DFT results

Crystal & Symmetry & Theory & Result \\
\hline
Rh$_{2}$Ga$_{5}$ & C2/c, No. 15 & r2SCAN meta-GGA & unit cell volume (Z = 4) 444.6 Å³ \\
Pt2CoNiGa3Al3 & Pm & DFT (PBE) & unit cell volume (Z = 1) 152.5 Å³ \\
ZnGa2HfO6 & P-6m2 & rev-vdW-DF2 & cell volume V (10 atoms) 117.9 Å³ \\
La$_{2}$RuRh$_{4}$B$_{4}$ & Fmmm, No. 69 & r2SCAN meta-GGA & unit cell volume 625.7 Å³; number of formula units Z 4 \\
NbPtIn & P-62m, No. 189 & DFT (PBEsol) & volume of the unit cell 156.4 Å³; number of formula units Z 3 \\
BaPb$_{2}$V$_{6}$O$_{18}$ & C2, No. 5 & r2SCAN meta-GGA & unit-cell volume (Z = 2) 815.9 Å³; volume per atom 15.11 Å³ \\
LiSrB$_{3}$S$_{6}$ & Cc, No. 9 & PBE+D3 & volume of the conventional unit cell 905.3 Å³; number of atoms in the cell 44 \\
Ge$_{3}$SiC$_{2}$ & P3m1, No. 156 & rVV10 & volume of the unit cell 96.73 Å³; number of atoms in the cell 6; volume per atom 16.12 Å³ \\
Tl3InS2 & C2/m & r2SCAN+rVV10 & unit-cell volume (Z = 4) 685.9 Å³ \\
Rh4SbAs3Se4 & R3 & SevenNet-l3i5+D3(BJ) (machine-learned potential) & volume of the conventional unit cell (hexagonal axes) 650.3 Å³; number of formula units Z 3; volume per atom 18.06 Å³ \\
GaAl$_{2}$As$_{3}$ & P3m1, No. 156 & DFT (PBEsol) & conventional cell volume 137.2 Å³; number of formula units Z 1 \\
tantalum phosphide & P-62m, No. 189 & r2SCAN meta-GGA & conventional cell volume 107.2 Å³; number of formula units Z 3; volume per atom 17.87 Å³ \\